| Crystal | Symmetry | Method | Result |
|---|---|---|---|
| TlCu5Se3 | P2_1/m | GGA-PBEsol | unit cell volume (36 atoms) 653.0 Å³ |
| Cs3RbK2Bi2 | P3m1 | r²SCAN | unit cell volume 421.1 Å³; number of atoms in the cell 8; volume per atom 52.64 Å³ |
| BaIn2SnO6 | R-3 | SevenNet-0 (machine-learned potential) | unit cell volume (hexagonal axes, 30 atoms) 522.3 Å³ |
| CdAu4Ge2S7 | Cc | HSE06 | unit cell volume 1344 Å³; number of atoms in the cell 56 |
| FeCo4Ni4 | I4/mmm | GGA-PBEsol | unit cell volume (Z = 2) 188.7 Å³ |
| InAl3PBi3 | Pmm2 | GGA-PBEsol | unit cell volume 237.8 Å³; number of atoms in the cell 8 |
| SeS (selenium monosulfide) | P1 | HSE06+D3 | unit cell volume (Z = 3) 174.1 Å³ |
| CuGeSb | P2_13 | HISS | unit cell volume (12 atoms) 234.0 Å³; volume per atom 19.50 Å³ |
| SnWSe5 | P3 | r2SCAN+rVV10 | unit cell volume (Z = 3) 506.3 Å³; volume per atom 24.11 Å³ |
| GeIn2Te4 | R3m | rev-vdW-DF2 | unit cell volume (hexagonal axes, 21 atoms) 629.1 Å³; volume per atom 29.96 Å³ |
| Na2W2O7 (sodium ditungstate) | Cmce | r2SCAN+D4 | unit cell volume 1247 Å³; number of formula units Z 8; volume per atom 14.17 Å³ |
| Ti3CN2 | Immm | r²SCAN | unit cell volume 116.2 Å³; number of formula units Z 2 |